{"compound": "rhombohedral BaTiO3 (11-20)/monoclinic LaTaO4 (100)", "method": "r2SCAN+rVV10 with HSE06 band edges", "valence band offset (BaTiO3 relative to LaTaO4) [eV]": 0.07, "conduction band offset (BaTiO3 relative to LaTaO4) [eV]": -1.26}
{"compound": "orthorhombic ordered Cd0.5Zn0.5O", "space_group": "#31", "method": "PBEsol", "frequency of the lowest Γ-point optical mode (negative values denote imaginary frequencies) [1/cm]": 57.82, "directionally averaged lattice thermal conductivity κL at 300 K [W/mK]": 9.013, "isotropic average of the lattice thermal conductivity tensor at 300 K in the absence of isotopic disorder [W/mK]": 9.319}
{"compound": "SrLa2SnN", "space_group": "P4/mmm", "method": "r2SCAN+rVV10", "perceptual lightness L*": 68, "a* coordinate in CIELAB color space": 2, "CIE b*": -7, "C*ab": 7}
{"compound": "hexagonal AlHfZn", "space_group": "#187", "method": "r²SCAN", "perceptual lightness L*": 74, "a* coordinate in CIELAB color space": 2, "CIE b*": 2, "C*ab": 2}
{"compound": "cubic LiMg2Tl", "space_group": "#225", "system": "neutral Li vacancy, μ_Li at the Li-rich limit", "method": "r²SCAN", "formation energy of the unrelaxed defect [eV]": 0.13}
{"compound": "cubic Ba3Co3Fe2O12", "space_group": "#230", "method": "r2SCAN+U", "E_f [eV atom⁻¹]": -1.77}
{"compound": "hexagonal Ge4Pd6Y", "space_group": "#187", "method": "r²SCAN", "position of the reflectivity dip [nm]": 650, "reflectivity at the dip wavelength [%]": 49}
{"compound": "monoclinic Se5Y6", "space_group": "#12", "method": "r2SCAN+rVV10", "compression modulus [GPa]": 78}